Computed values

crystal, symmetry, theory, remark, K/G, longitudinal wave speed c_L [km s⁻¹], v_t [km s⁻¹], Debye-averaged speed of sound [km s⁻¹], Debye temperature θ_D [K], glass limit of κ_lat [W/mK]
GaY3C3, Pmma, r2SCAN meta-GGA, "metallic, and in good metals electrons carry most of the heat", 1.62, 5.68, 3.31, 3.67, 418, 1.0